Simulation summary

According to r2SCAN meta-GGA, CaPtP2 (P2/m) has a N_3d(E_F) of Ca in states/(eV·Ca atom) of 0.072, a N_5d(E_F) of Pt in states/(eV·Pt atom) of 0.034 and a N_3p(E_F) of P in states/(eV·P atom) of 0.056.
At the r2SCAN + SOC level, electrons in the conduction band of monoclinic Cs2GeSe4 (C2/m) shows a thermopower at room temperature for a doping level of 1e+18 cm⁻³ of -598 μV/K, a thermopower at room temperature for a doping level of 1e+19 cm⁻³ of -400 μV/K, a thermopower at room temperature for a doping level of 1e+20 cm⁻³ of -205 μV/K and a thermopower at room temperature for a doping level of 1e+21 cm⁻³ of -26 μV/K.
According to r2SCAN meta-GGA, orthorhombic Mg5Au6Al (Immm) has a volume-normalized absorption cross section of a small nanosphere in water (400–700 nm) of 7.2 μm²/μm³ and a volume-normalized absorption cross section of a small nanosphere in water (700–1350 nm) of 2.4 μm²/μm³.
At the r2SCAN with HSE06 band edges level, antisite scandium on the strontium sublattice (Sc_Sr) in monoclinic SrSc2F8 (C2/m) (at the allowed chemical potentials that minimize its formation energy) (remark: further charges may be stable) shows a formation energy E_f of the defect with charge +1 for a Fermi level at the top of the valence band of -5.22 eV and a formation energy E_f of the defect with charge 0 for a Fermi level at the top of the valence band of 1.51 eV.
According to r2SCAN+rVV10, orthorhombic KPrF4 (Pnma) has a ρ_calc of 4.70 g/cc and an energy above the lowest-energy combination of other phases of -43 meV/atom.
According to r2SCAN+SOC, orthorhombic YNi2B2 (Fddd) (uniaxial strain ε = +1% along [001]) has a DOS within ~0.2 eV of E_F of 0.528 states/eV per atom.
According to r2SCAN meta-GGA, MoCuP2 (P63/mmc) has an unscreened Drude plasma energy of 4.04 eV, a minimum unscreened plasma energy over polarizations of 3.41 eV, a lowest bulk plasmon energy of 20.60 eV, a solar absorptance α_s (opaque) of 50 %, a daylight transmittance of a 10 nm film of 23 % and a hyperbolic spectral bandwidth Δ(ħω) of 0.00 eV.
According to r2SCAN shifted to the HSE06 gap, tetragonal CaAgAsO4 (I-4) has a static index of refraction (electronic only) of 1.67, an electronic part of the relative permittivity (ε_el) of 2.78, an optical constant n at 589 nm of 1.69, a birefringence Δn at long wavelengths of 0.023, a birefringence Δn at 589 nm of 0.023 and an Abbe number of 39.
According to HSE06 + SOC, electrons in the conduction band of orthorhombic Sn3O4 (tritin tetraoxide) (Pbam) has a thermopower at room temperature for a doping level of 1e+18 cm⁻³ of -618 μV/K, a thermopower at room temperature for a doping level of 1e+19 cm⁻³ of -420 μV/K, a thermopower at room temperature for a doping level of 1e+20 cm⁻³ of -225 μV/K and a thermopower at room temperature for a doping level of 1e+21 cm⁻³ of -56 μV/K.
At the r2SCAN+rVV10 level, tetragonal BaCaSi (P4/nmm) shows a ρ_calc of 3.42 g/cc and an atomization energy per atom of 3.64 eV per atom.
According to DFT (PBEsol), Er substituting for Al (site 1 of 2) in In3Ga3Al2As8 (Cm) (1 in 6) (remark: doubtful) has a total spin magnetic moment of the cell of 2.752 μB and a highest spin magnetic moment among all atomic sites of 2.632 μB.
At the r2SCAN+U level, monoclinic Sr3CoIrO6 (C2/c) shows a bulk modulus B of 118 GPa.